We ran r²SCAN with HSE06 band edges on a S self-interstitial (S<sub>i</sub>) in 4H-ZnS (in the growth regime where the defect forms most readily) and found that its formation energy at the VBM for charge state +2 is 1.57 eV, its formation energy at the VBM for charge state +1 is 1.60 eV, its formation energy at the VBM for charge state 0 is 2.26 eV and its formation energy at the VBM for charge state -2 is 8.47 eV. We ran HSE06 on Au<sub>3</sub>In<sub>20</sub>VSe<sub>32</sub> (Cm) and found that its calculated energy band gap is 0.0 eV.